## Na₄Ba₃SrAs₄ [P-43m, no. 215]
HSE06 hybrid DFT results
unit cell volume: 407.7 Å³
number of formula units Z: 1

## LaRhTl4Si2 [P4/mmm]
HSE06 hybrid DFT results
unit-cell volume (8 atoms): 189.5 Å³

## glaserite-type rubidium lutetium double phosphate
HSEsol results
unit cell volume (Z = 1): 218.4 Å³

## brezinaite (Cr₃S₄) [C2/m, no. 12]
MACE-MPA-0 (machine-learned potential) results
remark: not the ground state
unit-cell volume (14 atoms): 238.8 Å³